Simulation summary

crystal, space group, theory, unit cell volume [Å³], number of formula units Z
Mo2IrB6, No. 63, PBE, 337.7, 4
MnNiCl2Br2, No. 12, rVV10, 283.8, 2